We ran r2SCAN, harmonic on Be1 O5 Sm2 Sr1 (space group #17) and found that its edge wavenumber ratio ν_high/ν_low for the first gap in the r2SCAN lattice vibration spectrum (1 in the absence of a gap) is 1.03, its zero-point vibrational energy (ZPVE) from the r2SCAN meta-GGA is 62.9 meV/atom and its DFT (r2SCAN) vibrational entropy at T = 298 K is 194.4 J/(mol K). When CaNiN (space group P4/mmm) (at: M) is calculated with r2SCAN, harmonic, the edge wavenumber ratio ν_high/ν_low for the first gap in the r2SCAN lattice vibration spectrum (1 in the absence of a gap) is 1.89, the zero-point vibrational energy (ZPVE) from the r2SCAN meta-GGA is 59.0 meV/atom, the DFT (r2SCAN) vibrational entropy at T = 298 K is 67.8 J/(mol K) and the DFT-r2SCAN lowest phonon wavenumber at q = M (negative for an imaginary mode) is 113 cm-1. We ran r2SCAN, harmonic on Cu1 Lu1 Si1 (space group #187) and found that its edge wavenumber ratio ν_high/ν_low for the first gap in the r2SCAN lattice vibration spectrum (1 in the absence of a gap) is 1.57, its zero-point vibrational energy (ZPVE) from the r2SCAN meta-GGA is 33.2 meV/atom and its DFT (r2SCAN) vibrational entropy at T = 298 K is 101.1 J/(mol K). When Cl6 Pd1 Pt2 (space group #12) is calculated with r2SCAN+rVV10, harmonic, the edge wavenumber ratio ν_high/ν_low for the first gap in the r2SCAN lattice vibration spectrum (1 in the absence of a gap) is 1.34, the zero-point vibrational energy (ZPVE) from the r2SCAN meta-GGA is 36.6 meV/atom and the DFT (r2SCAN) vibrational entropy at T = 298 K is 297.9 J/(mol K). We ran r2SCAN, harmonic on Li5O(OH)3 (space group Ama2) and found that its edge wavenumber ratio ν_high/ν_low for the first gap in the r2SCAN lattice vibration spectrum (1 in the absence of a gap) is 1.04, its zero-point vibrational energy (ZPVE) from the r2SCAN meta-GGA is 134.2 meV/atom and its DFT (r2SCAN) vibrational entropy at T = 298 K is 148 J/(mol K). When Ni3 Sb4 Th3 (space group #220) (element: Sb) is calculated with r2SCAN, harmonic, the edge wavenumber ratio ν_high/ν_low for the first gap in the r2SCAN lattice vibration spectrum (1 in the absence of a gap) is 1.04, the zero-point vibrational energy (ZPVE) from the r2SCAN meta-GGA is 23.7 meV/atom, the DFT (r2SCAN) vibrational entropy at T = 298 K is 389 J/(mol K), the r2SCAN Sb-projected mean phonon frequency ⟨ω⟩ is 134 cm-1, the Sb-sublattice mean force constant at the r2SCAN level is 137 N/m and the one-dimensional root-mean-square displacement of antimony at 0 K from r2SCAN is 0.0338 Å. When cubic ZrP (at: L) is calculated with r2SCAN, harmonic, the edge wavenumber ratio ν_high/ν_low for the first gap in the r2SCAN lattice vibration spectrum (1 in the absence of a gap) is 2.16, the zero-point vibrational energy (ZPVE) from the r2SCAN meta-GGA is 41.9 meV/atom, the DFT (r2SCAN) vibrational entropy at T = 298 K is 55.0 J/(mol K) and the DFT-r2SCAN frequency ω_min of the softest mode at the high-symmetry point L (imaginary values written as negative) is 68 cm-1. We ran r2SCAN+rVV10, harmonic on At4 Cl1 Cs5 (space group #123) (element: Cl) and found that its edge wavenumber ratio ν_high/ν_low for the first gap in the r2SCAN lattice vibration spectrum (1 in the absence of a gap) is 1, its zero-point vibrational energy (ZPVE) from the r2SCAN meta-GGA is 9.5 meV/atom, its DFT (r2SCAN) vibrational entropy at T = 298 K is 616 J/(mol K), its r2SCAN Cl-projected mean phonon frequency ⟨ω⟩ is 80 cm-1 and its Cl-sublattice mean force constant at the r2SCAN level is 14 N/m.